* Cu3MoO3 (Amm2): r2SCAN unit cell volume 2007 Å³, number of formula units Z 22
* CuAgMnSiTe4 (I-4): HSE06 unit cell volume 468.9 Å³, number of formula units Z 2
* β-SeCl4: PBE (remark: it relaxed far from the starting structure) unit cell volume 2886 Å³, number of formula units Z 16, volume per atom 36.08 Å³
* TiW3C2N2 (P3m1): PBEsol unit cell volume 80.71 Å³, number of formula units Z 1, volume per atom 10.09 Å³
* MnS (R-3m): PBEsol volume of the unit cell (hexagonal axes) 95.94 Å³, number of formula units Z 3
* Fe9Co2 (C2/m): r2SCAN unit cell volume 254.1 Å³, number of formula units Z 2
* PbTi2O5 (Ima2): r2SCAN cell volume V 414.4 Å³, number of formula units Z 4
* GaHBr (C2/m): PET-OMat-S (machine-learned potential) unit-cell volume 373.2 Å³, number of formula units Z 4
* Ba2Pt3Si5 (Ibam): PBE volume of the conventional unit cell (Z = 4) 789.2 Å³
* NaAlS2 (P-4m2): PBEsol cell volume V 90.74 Å³, number of formula units Z 1
* Ba2CaSeO6 (Fm-3m): TM unit cell volume 553.3 Å³, number of atoms in the cell 40
* Mo4FeNiB4 (P4/mnc): r2SCAN unit-cell volume 207.8 Å³, number of formula units Z 2
* SrLi4Ge3 (P4/mmm): MS-PBEl cell volume V (Z = 1) 170.5 Å³
* ZrSiN2F2 (Fdd2): PBEsol unit cell volume 569.4 Å³, number of formula units Z 8
* CaPbHf2O6 (P4/mmm): LDA cell volume 132.8 Å³, number of formula units Z 1
* TiNbIr6 (P4/mmm): PBEsol unit cell volume (8 atoms) 114.8 Å³
* Rb3MgTiBr9 (P3m1): r2SCAN unit-cell volume (14 atoms) 456.7 Å³, volume per atom 32.62 Å³
* KAgO2 (P21/c): SevenNet-l3i5+D3(BJ) (machine-learned potential) unit cell volume (Z = 2) 122.1 Å³
* Sn5C3Ge2 (Imm2): r2SCAN unit cell volume 408.5 Å³, number of atoms in the cell 20, volume per atom 20.43 Å³
* Ga7Te8I5 (Pm): r2SCAN volume of the conventional unit cell (20 atoms) 1037 Å³
* Nb3AlC2 (P63/mmc): PBEsol unit-cell volume (Z = 2) 158.4 Å³
* CdGePSb (I212121): PET-OMat-S+D3(BJ) (machine-learned potential) volume of the unit cell (Z = 4) 424.0 Å³
* Ba2CaZn3O3S3 (R3): LC-ωPBE unit cell volume (hexagonal axes, 36 atoms) 704.1 Å³, volume per atom 19.56 Å³
* Heusler Rh2MnSn (Fm-3m): PET-OMat-S (machine-learned potential) unit cell volume (16 atoms) 249.1 Å³